Simulation summary

tetragonal perovskite SrHfO<sub>3</sub>, n-type carriers by HSE06+SOC -> maximum PF/τ at 300 K 7.4 ×10¹⁰ W/(m K² s), maximum PF/τ at 600 K 25 ×10¹⁰ W/(m K² s), maximum PF/τ at 900 K 51 ×10¹⁰ W/(m K² s)
Cs2LiScI6 (space group P-3m1), holes by r²SCAN+SOC -> maximum PF/τ at 300 K 10 ×10¹⁰ W/(m K² s), maximum PF/τ at 600 K 25 ×10¹⁰ W/(m K² s), maximum PF/τ at 900 K 32 ×10¹⁰ W/(m K² s)
SrAs2O6 (space group P-31m), holes by r²SCAN+SOC (remark: The holes are so heavy that they may hop rather than move in bands, which the calculation assumes) -> maximum PF/τ at 300 K 23 ×10¹⁰ W/(m K² s), maximum PF/τ at 600 K 25 ×10¹⁰ W/(m K² s), maximum PF/τ at 900 K 24 ×10¹⁰ W/(m K² s)
orthorhombic Sr<sub>2</sub>OI<sub>2</sub> (space group Ibam), n-type carriers by r²SCAN+SOC -> peak relaxation-time-normalized power factor at 600 K with S at least 100 μV K⁻¹ in absolute value 8.9 ×10¹⁰ W/(m K² s), peak relaxation-time-normalized power factor at 900 K with S at least 100 μV K⁻¹ in absolute value 19 ×10¹⁰ W/(m K² s)